Simulation summary

Crystal, Symmetry, Case, Theory, Remark, Result
Ba5Re3O15Cl, P63cm, "point defect K_Ba, Wyckoff position 6c at (0.26, 0, 0.24)", r2SCAN with HSE06 band edges, -, ZPL (e⁻ capture at q = 0) 3.01 eV
BaAl2(P2O7)2, P-1, "point defect N_O, Wyckoff site 2i, x = 0.32, y = 0.37, z = 0.24", r2SCAN with HSE06 band edges, -, ZPL (e⁻ capture at q = 0) 4.25 eV; reorganisation energy λ for electron capture by a centre of charge 0 1.46 eV; mean energy of the phonons coupled to electron capture by a center of charge 0 91 meV; lower bound on the Huang–Rhys factor S for electron capture in charge state 0 16.1; classical electron capture barrier ΔEb (initial charge 0) 1.33 eV; photoluminescence peak energy for radiative recombination of a conduction-band electron with the defect in charge state 0 2.79 eV
monoclinic wolframite ScNbO4, -, point defect Zr_Sc, DFT-HSE06, further charges may be stable, "0–0 transition energy for hole capture starting from charge state 0 4.45 eV; relaxation energy E_rel (hole capture, initial charge 0) 0.92 eV; mean phonon energy of the q → q + 1 hole-capture transition with q = 0 84 meV; lower limit of the Huang-Rhys parameter for hole capture at q = 0 11.0; crossing-point barrier for nonradiative multiphonon hole capture by the center in charge state 0 3.38 eV; Eem (radiative h⁺ capture, initial charge 0) 3.53 eV"
LaSiBO5, P31, point defect Be_B, r2SCAN with HSE06 band edges, -, ZPL (e⁻ capture at q = 0) 5.56 eV; reorganisation energy λ for electron capture by a centre of charge 0 1.49 eV; mean energy of the phonons coupled to electron capture by a center of charge 0 92 meV; lower bound on the Huang–Rhys factor S for electron capture in charge state 0 16.2; classical electron capture barrier ΔEb (initial charge 0) 2.78 eV; photoluminescence peak energy for radiative recombination of a conduction-band electron with the defect in charge state 0 4.07 eV
Te2O3F2, P-1, "point defect S_F, Wyckoff site 2i, x = 0.18, y = 0.46, z = 0.71", r2SCAN+rVV10 with HSE06 band edges, further charges may be stable, ZPL (e⁻ capture at q = 0) 2.87 eV; reorganisation energy λ for electron capture by a centre of charge 0 0.84 eV; mean energy of the phonons coupled to electron capture by a center of charge 0 53 meV; lower bound on the Huang–Rhys factor S for electron capture in charge state 0 15.9; photoluminescence peak energy for radiative recombination of a conduction-band electron with the defect in charge state 0 2.03 eV
cristobalite-like GeSe2, I-42d, point defect F_Se, DD-RSH-CAM, -, ZPL (e⁻ capture at q = 0) 1.38 eV; reorganisation energy λ for electron capture by a centre of charge 0 0.73 eV; mean energy of the phonons coupled to electron capture by a center of charge 0 26 meV; lower bound on the Huang–Rhys factor S for electron capture in charge state 0 28.6; classical electron capture barrier ΔEb (initial charge 0) 0.15 eV; photoluminescence peak energy for radiative recombination of a conduction-band electron with the defect in charge state 0 0.65 eV
Bi4Ta2O11, P-1, "point defect Sn_Bi, Wyckoff site 2i, x = 0.07, y = 0.05, z = 0.32", r2SCAN with HSE06 band edges, -, ZPL (e⁻ capture at q = 0) 2.68 eV; reorganisation energy λ for electron capture by a centre of charge 0 0.96 eV; mean energy of the phonons coupled to electron capture by a center of charge 0 53 meV; lower bound on the Huang–Rhys factor S for electron capture in charge state 0 18.0; classical electron capture barrier ΔEb (initial charge 0) 0.78 eV; photoluminescence peak energy for radiative recombination of a conduction-band electron with the defect in charge state 0 1.73 eV
wolframite-type GaTaO4, P2/c, Ta vacancy, r2SCAN with HSE06 band edges, further charges may be stable, ZPL (e⁻ capture at q = -4) 2.42 eV; mean energy of the phonons coupled to electron capture by a center of charge -4 52 meV; classical electron capture barrier ΔEb (initial charge -4) 0.13 eV
hexagonal ZnTe, P63mc, point defect v_Te, r2SCAN+rVV10 with HSE06 band edges, further charges may be stable, "0–0 transition energy for hole capture starting from charge state +1 1.20 eV; relaxation energy E_rel (hole capture, initial charge +1) 0.86 eV; mean phonon energy of the q → q + 1 hole-capture transition with q = +1 11 meV; lower limit of the Huang-Rhys parameter for hole capture at q = +1 74.5; crossing-point barrier for nonradiative multiphonon hole capture by the center in charge state +1 0.04 eV"
AgZnVO4, I-4, vanadium on the zinc site, r2SCAN with HSE06 band edges, further charges may be stable, ZPL (e⁻ capture at q = +2) 2.28 eV; reorganisation energy λ for electron capture by a centre of charge +2 0.66 eV; mean energy of the phonons coupled to electron capture by a center of charge +2 73 meV; lower bound on the Huang–Rhys factor S for electron capture in charge state +2 9.0; photoluminescence peak energy for radiative recombination of a conduction-band electron with the defect in charge state +2 1.62 eV
BaSiF6, R-3m, point defect v_F, r2SCAN with HSE06 band edges, -, "0–0 transition energy for hole capture starting from charge state 0 6.66 eV; relaxation energy E_rel (hole capture, initial charge 0) 2.75 eV; mean phonon energy of the q → q + 1 hole-capture transition with q = 0 61 meV; lower limit of the Huang-Rhys parameter for hole capture at q = 0 45.2; crossing-point barrier for nonradiative multiphonon hole capture by the center in charge state 0 1.39 eV; Eem (radiative h⁺ capture, initial charge 0) 3.91 eV"
MgAl2TiO6, R3, "point defect v_Al, 3a (0, 0, 0.71)", r2SCAN with HSE06 band edges, further charges may be stable, ZPL (e⁻ capture at q = -2) 3.15 eV; reorganisation energy λ for electron capture by a centre of charge -2 1.35 eV; mean energy of the phonons coupled to electron capture by a center of charge -2 64 meV; lower bound on the Huang–Rhys factor S for electron capture in charge state -2 21.2; classical electron capture barrier ΔEb (initial charge -2) 0.60 eV; photoluminescence peak energy for radiative recombination of a conduction-band electron with the defect in charge state -2 1.80 eV
triclinic CaGe2O5, -, point defect Ge_i, r2SCAN with HSE06 band edges, further charges may be stable, ZPL (e⁻ capture at q = +3) 2.59 eV; reorganisation energy λ for electron capture by a centre of charge +3 1.60 eV; mean energy of the phonons coupled to electron capture by a center of charge +3 42 meV; classical electron capture barrier ΔEb (initial charge +3) 0.15 eV; photoluminescence peak energy for radiative recombination of a conduction-band electron with the defect in charge state +3 0.99 eV; 300 K emission peak width (FWHM) for capture of a CBM electron by the +3 charge state 0.75 eV
defect chalcopyrite CdAl2Te4, -, "point defect Si_Al, 2b site (0, 0, 0.5)", r2SCAN+rVV10 with HSE06 band edges, -, "0–0 transition energy for hole capture starting from charge state 0 1.76 eV; relaxation energy E_rel (hole capture, initial charge 0) 0.30 eV; mean phonon energy of the q → q + 1 hole-capture transition with q = 0 20 meV; lower limit of the Huang-Rhys parameter for hole capture at q = 0 15.2; crossing-point barrier for nonradiative multiphonon hole capture by the center in charge state 0 1.75 eV; Eem (radiative h⁺ capture, initial charge 0) 1.46 eV"
hexagonal Y2O2S, -, point defect v_O, r2SCAN with HSE06 band edges, -, ZPL (e⁻ capture at q = +2) 2.10 eV; reorganisation energy λ for electron capture by a centre of charge +2 0.82 eV; mean energy of the phonons coupled to electron capture by a center of charge +2 34 meV; lower bound on the Huang–Rhys factor S for electron capture in charge state +2 24.2; classical electron capture barrier ΔEb (initial charge +2) 0.50 eV; photoluminescence peak energy for radiative recombination of a conduction-band electron with the defect in charge state +2 1.28 eV
Sr2CoTaO6, Fm-3m, point defect La_Sr, r2SCAN with HSE06 band edges, further charges may be stable, "0–0 transition energy for hole capture starting from charge state 0 3.57 eV; relaxation energy E_rel (hole capture, initial charge 0) 0.68 eV; mean phonon energy of the q → q + 1 hole-capture transition with q = 0 91 meV; lower limit of the Huang-Rhys parameter for hole capture at q = 0 7.4; crossing-point barrier for nonradiative multiphonon hole capture by the center in charge state 0 3.10 eV; Eem (radiative h⁺ capture, initial charge 0) 2.90 eV"